Formula, Symmetry, Method, Result
Al2Mo3Si4, C222, r2SCAN, unit cell volume (Z = 2) 250.2 Å³
Br4GaNa3, Cmmm, r2SCAN+rVV10, unit cell volume 431.5 Å³; number of atoms in the cell 16